Crystal & Symmetry & System & Method & Remark & Result \\
\hline
Cl3Gd3O6W & P6_3/m & - & DFT (r2SCAN) & - & first moment of the normalized gadolinium partial phonon density of states 113 cm⁻¹; first moment of the normalized tungsten partial phonon density of states 203 cm⁻¹; first moment of the normalized oxygen partial phonon density of states 456 cm⁻¹; first moment of the normalized chlorine partial phonon density of states 188 cm⁻¹ \\
CuMgO8S2 & P2_1/c & - & DFT (r2SCAN) & - & electron effective mass m* 12.00 m_0 \\
Ru4Sc5Y & P4/mmm & - & DFT (r2SCAN) & - & CIELAB lightness L* 72; CIELAB red-green coordinate a* -5; b* 1; chroma C* 5 \\
N8Na3TaU3 & R-3m & - & DFT (r2SCAN) & - & energy separation to the next valence band of the same spin 0.00 eV \\
TiNbO4 & C2/m & - & SevenNet-0 (machine-learned potential) & - & lowest zone-centre optic mode frequency (negative when imaginary) 93.38 cm⁻¹ \\
CrCu2S4 & P-42m & - & hybrid DFT (HSE06) & - & calculated smallest direct band-gap energy E_g,dir 1.28 eV; calculated SOC-corrected band gap 1.13 eV \\
L10 IrV & - & under biaxial strain of +1% in the (100) plane & hybrid DFT (HSE06) & - & N(E) within ~0.2 eV of E_F 0.769 states/eV per atom; average Fermi velocity 5.870 10⁵ m/s; E(ε) − E(0) 4.847 meV per atom; half-trace of the in-plane stress tensor (compression negative) 5.763 GPa \\
lanthanum fluoride & Pmmn & free holes & r2SCAN + spin-orbit coupling & - & Seebeck coefficient S at T = 900 K and doping concentration 1e+18 cm⁻³ 868 uV/K; Seebeck coefficient S at T = 900 K and doping concentration 1e+19 cm⁻³ 670 uV/K; Seebeck coefficient S at T = 900 K and doping concentration 1e+20 cm⁻³ 472 uV/K; Seebeck coefficient S at T = 900 K and doping concentration 1e+21 cm⁻³ 279 uV/K \\
Ba2Cu2Fe2La2O11 & P4mm & - & r2SCAN+U & - & shortest Fe–O distance 1.79 Å; shortest Cu–O distance 1.88 Å; shortest La–O distance 2.66 Å; shortest Ba–O distance 2.78 Å \\
monolayer MoTe2–a-B2Si2O7 interface & - & - & dielectric-dependent PBE0 & a learned potential made the glass; this method failed its lab check & calculated dielectric film band gap (E_g) 10.426 eV \\
CsSb(PO4)2 & P-3 & Ge on Sb's site, in the growth that favours it most & r2SCAN with HSE06 band edges & further charges may be stable & formation energy in the -1 charge state with the Fermi level at the valence band maximum 3.12 eV \\
Bi4Co6O19 & R3 & - & hybrid DFT (HSE06) & - & largest magnitude of the magnetisation integrated over one Co-centred atomic sphere 0.90 Bohr magnetons; largest magnitude of the magnetisation integrated over one O-centred atomic sphere 0.26 Bohr magnetons \\
HfZr3Si8 & P-1 & - & BEEF-vdW & - & N(E) within ~0.4 eV of E_F 0.277 states/eV per atom \\
N3ScW & P2_1/m & scandium self-interstitial & r2SCAN with HSE06 band edges & further charges may be stable & (3+/2+) CTL above the VBM 1.67 eV; (3+/2+) CTL below the CBM 0.92 eV \\
Ni6CuIn5 & P-6m2 & Zn substituting for In (site 2 of 4), 1 in 15 & BEEF-vdW & - & substitutional energy -0.04 eV \\
Ga16Rh7Ti6 & Fm-3m & gap: HSE06 & Meep, on r2SCAN & - & mask-induced best-focus difference between two pitches 6.0 nm; dense L/S contrast of the mask 94.6 % \\
MoN6Sc5 & C2/m & - & DFT (r2SCAN) & - & C11 446 GPa; C12 109 GPa; C13 110 GPa; C22 446 GPa; C23 109 GPa; C33 448 GPa \\
In3Sn3Y10 & P-62m & - & DFT (r2SCAN) & - & density of states at the Fermi energy including spin-orbit interaction 0.42 per eV per atom \\
cadmium sulfate & Cmcm & - & hybrid DFT (HSE06) & - & calculated band-gap energy 5.27 eV \\
(01-1) C2H7GdO8S surface & P-1 & outermost layer O, subsurface H, from the bulk band edges & hybrid DFT (HSE06) & - & surface IP 8.48 eV \\
GeNiTi & Pnma & n-type conduction & HSE06 + spin-orbit coupling & - & Seebeck coefficient S at T = 600 K and doping concentration 1e+18 cm⁻³ -24 uV/K; Seebeck coefficient S at T = 600 K and doping concentration 1e+19 cm⁻³ -25 uV/K; Seebeck coefficient S at T = 600 K and doping concentration 1e+20 cm⁻³ -34 uV/K; Seebeck coefficient S at T = 600 K and doping concentration 1e+21 cm⁻³ -52 uV/K \\
HfNb2Ga2 & P4/mbm & - & DFT (r2SCAN) & - & C11 307 GPa; C12 74.0 GPa; C13 107 GPa; C33 256 GPa; C44 125 GPa; C66 100 GPa \\
Co2FePd6 & C2/m & - & DFT (r2SCAN) & - & (ρλ)_max (worst transport axis) 13.4 ×10⁻¹⁶ Ω m²; spin polarisation of the current 68 % \\
HfSiTi & P-62m & - & DFT (r2SCAN) & - & formation enthalpy -0.80 eV atom⁻¹ \\
Co4PdPt & P2/m & - & r2SCAN+rVV10 & - & calculated band-gap energy 0.00 eV \\
scandium tellurate & P321 & - & hybrid DFT (HSE06) & - & high-frequency dielectric constant ε_∞ 3.77; optical index n 1.94; refractive index anisotropy (Δn) 0.055; electronic zero-frequency reflectivity R(0) 0.102; electronic polarizability α_e 12.2 Å³ per formula unit \\
Sc3MnIn2 & P4/mmm & - & MACE-MPA-0 (machine-learned potential) & - & lowest zone-centre optic mode frequency (negative when imaginary) 68.55 cm⁻¹ \\
α-BiO5PbV & - & -1% [001] uniaxial strain & DFT (r2SCAN) & without LO-TO splitting & highest-frequency Γ mode without LO–TO splitting 861 cm⁻¹ \\
lithium metasilicate-type Li2SiO3(100)–Sn(100) interface & - & - & r2SCAN+rVV10 & this method failed a lab check: a work of adhesion's change between two substrates & W_sep 0.32 J/m²; work of adhesion (capped at twice the metal surface energy) 0.32 J/m²; θ_c 118 degrees \\
STeY & Immm & - & r2SCAN+rVV10 & - & hyperbolic window width 2.12 eV; average interband contribution to Im(ε) in the 800–2500 nm range 1.2 \\
BaBi2MgSr & Cmc2_1 & - & r2SCAN + spin-orbit coupling & The undoped crystal's own electrons and holes change the coefficient by 10 μV/K or more up to 10¹⁹ per cm³ at 600 K and up to 10¹⁹ at 900 K, and the second set's often at heavier doping and lower temperature too. Those values, of which some even have their sign reversed, hang on the gap, and on giving electrons and holes the same relaxation time. r2SCAN usually makes a gap too narrow. HSE06 gives these bands a gap of 0.32 eV & Seebeck coefficient at zero doping and T = 300 K 35 uV/K; Seebeck coefficient at zero doping and T = 600 K -22 uV/K; Seebeck coefficient at zero doping and T = 900 K -32 uV/K \\
Ag2MoO5 & C2/c & - & DFT (r2SCAN) & - & silver 4d occupation number per atom 9.4; band center ε_4d − E_VBM of occupied Ag states -3.39 eV; molybdenum 4d occupation number per atom 3.5; band center ε_4d − E_VBM of occupied Mo states -5.06 eV; oxygen 2p occupation number per atom 4.8; band center ε_2p − E_VBM of occupied O states -3.61 eV \\